{"formula": "CoPdGe", "sg": "Cmcm", "xc": "DFT (r2SCAN)", "crystal density [g/cm^3]": 9.60, "E_hull (compound itself excluded from the hull) [meV atom⁻¹]": 95, "E_coh [eV per atom]": 4.44, "density of states at the Fermi level [per eV per atom]": 0.21}
{"formula": "calcium nitride chloride (Ca2NCl)", "sg": "R-3m", "xc": "DFT (r2SCAN)", "crystal density [g/cm^3]": 2.84, "E_hull (compound itself excluded from the hull) [meV atom⁻¹]": -135, "E_coh [eV per atom]": 4.39}
{"formula": "ZrMoN", "sg": "P4/nmm", "xc": "DFT (r2SCAN)", "crystal density [g/cm^3]": 8.27, "E_hull (compound itself excluded from the hull) [meV atom⁻¹]": 27, "E_coh [eV per atom]": 6.65, "density of states at the Fermi level [per eV per atom]": 0.39}
{"formula": "amorphous Ta0.85La0.15O2.35", "xc": "r2SCAN+rVV10", "remark": "a learned potential made the glass", "mass per unit volume [g/cm^3]": 7.338, "E [GPa]": 82.197, "average cation CN": 5.872, "average bond length [angstrom]": 2.062, "formation energy E_f [eV per atom]": -3.141}
{"formula": "Ca2Mg(CO3)3", "sg": "P2_12_12_1", "xc": "DFT (r2SCAN)", "crystal density [g/cm^3]": 2.61, "E_hull (compound itself excluded from the hull) [meV atom⁻¹]": 35, "E_coh [eV per atom]": 5.95}
{"formula": "InAl3Sb4", "sg": "Pmm2", "xc": "r2SCAN+rVV10", "crystal density [g/cm^3]": 4.65, "E_hull (compound itself excluded from the hull) [meV atom⁻¹]": 8, "E_coh [eV per atom]": 3.35}
{"formula": "Mn2CrSbS6", "sg": "Cm", "xc": "r2SCAN+rVV10", "crystal density [g/cm^3]": 4.02, "E_hull (compound itself excluded from the hull) [meV atom⁻¹]": 31, "E_coh [eV per atom]": 3.98, "density of states at the Fermi level [per eV per atom]": 0.17}
{"formula": "amorphous Ga0.17Ge0.28Se0.55", "xc": "r2SCAN+rVV10", "remark": "a learned potential made the glass", "volumetric mass density [g/cm^3]": 4.75}
{"formula": "neodymium diselenide (NdSe2)", "sg": "P2_1/c", "xc": "DFT (r2SCAN)", "crystal density [g/cm^3]": 6.66, "E_hull (compound itself excluded from the hull) [meV atom⁻¹]": 1}
{"formula": "PrNiGe", "sg": "Pnma", "xc": "DFT (r2SCAN)", "crystal density [g/cm^3]": 7.77, "E_hull (compound itself excluded from the hull) [meV atom⁻¹]": 56, "density of states at the Fermi level [per eV per atom]": 0.90}
{"formula": "La4SnSe3", "sg": "I4/mmm", "xc": "DFT (r2SCAN)", "crystal density [g/cm^3]": 6.22, "E_hull (compound itself excluded from the hull) [meV atom⁻¹]": -3, "E_coh [eV per atom]": 5.26, "density of states at the Fermi level [per eV per atom]": 0.42}
{"formula": "Ba2CdAs2", "sg": "Ibam", "xc": "hybrid DFT (HSE06)", "crystal density [g/cm^3]": 5.441, "mean distance to the closest neighbouring atom [angstrom]": 2.999, "unit cell dimension a [angstrom]": 7.210, "b [angstrom]": 13.51, "length of lattice vector c [angstrom]": 6.729, "average nearest-neighbor distance at the 4-coordinate Cd site [angstrom]": 2.763}
{"formula": "Rh2VTe6", "sg": "C2/m", "xc": "r2SCAN+rVV10", "crystal density [g/cm^3]": 7.33}
{"formula": "NaMnAsO4", "sg": "Pnma", "xc": "r2SCAN+U", "crystal density [g/cm^3]": 4.03, "E_hull (compound itself excluded from the hull) [meV atom⁻¹]": -38}
{"formula": "amorphous Fe0.59Co0.21Hf0.2", "xc": "DFT (r2SCAN)", "remark": "a learned potential made the glass", "volumetric mass density [g/cm^3]": 9.92}
{"formula": "Cs2PdF6", "sg": "P-3m1", "xc": "DFT (r2SCAN)", "crystal density [g/cm^3]": 4.844, "mean distance to the closest neighbouring atom [angstrom]": 2.191, "unit cell dimension a [angstrom]": 6.193, "length of lattice vector c [angstrom]": 5.019, "average nearest-neighbor distance at the 12-coordinate Cs site [angstrom]": 3.161}
{"formula": "amorphous Zr0.63Au0.15B0.22", "xc": "DFT (r2SCAN)", "remark": "a learned potential made the glass", "mass per unit volume [g/cm^3]": 7.955, "⟨CN⟩": 11.61, "average bond length [angstrom]": 2.969, "formation energy E_f [eV per atom]": -0.316}
{"formula": "VSiO3", "sg": "C2/c", "xc": "r2SCAN+U", "crystal density [g/cm^3]": 4.01, "E_hull (compound itself excluded from the hull) [meV atom⁻¹]": 19}